First-principles data

La7Cu8GaO16 (space group C2/m) / r²SCANh / cell volume V (64 atoms): 1088 Å³ / volume per atom: 17.00 Å³
Fe3ZnN (space group Pm-3m) / GGA-PBE (remark: doubtful) / cell volume V: 53.45 Å³ / number of formula units Z: 1 / volume per atom: 10.69 Å³
Ge2SiN4 (space group R3m) / PET-OMAD-S (machine-learned potential) / cell volume V (hexagonal axes): 393.9 Å³ / number of atoms in the cell: 42
GeSiO4 (space group P2_1/c) / SevenNet-l3i5 (machine-learned potential) / cell volume V (12 atoms): 105.6 Å³
Nd6Y6B5I49 (space group C2) / r²SCAN / cell volume V (132 atoms): 7608 Å³
WCo3 (space group P-6m2) / r²SCAN / cell volume V: 49.04 Å³ / number of formula units Z: 1
WTe2I (space group Pmmn) / r²SCAN+rVV10 / cell volume V: 475.2 Å³ / number of formula units Z: 4 / volume per atom: 29.70 Å³
TiSiO4 (space group I41/a) / GGA-PBEsol / cell volume V (Z = 4): 211.2 Å³